Calculated properties

| Compound | Space group | Theory | Result |
|---|---|---|---|
| D03 Fe3Ga | Fm-3m, cubic | r2SCAN+rVV10 | volume of the conventional unit cell (16 atoms) 192.5 Å³ |
| CdI2-type SnSe2 | - | PBEsol+D3 | volume of the conventional unit cell (3 atoms) 76.23 Å³ |
| Ga3AlN2Sb2 | R3m, rhombohedral | HSE06 | volume of the conventional unit cell (hexagonal axes) 455.2 Å³; number of atoms in the cell 24 |
| LaAl2Pb2 | P-3m1, trigonal | PBEsol | volume of the conventional unit cell 138.0 Å³; number of atoms in the cell 5 |
| Cs4Cd2PbGe | Amm2, orthorhombic | r2SCAN | volume of the conventional unit cell 718.1 Å³; number of atoms in the cell 16 |
| C6N6O3 | P21 | r2SCAN+rVV10 | volume of the conventional unit cell (30 atoms) 375.6 Å³ |
| B3 BeTe | - | r2SCAN+D3(BJ) | volume of the conventional unit cell 177.4 Å³; number of formula units Z 4; volume per atom 22.18 Å³ |
| Al4SbAs2P | P-42m, tetragonal | r2SCAN | volume of the conventional unit cell (8 atoms) 190.2 Å³ |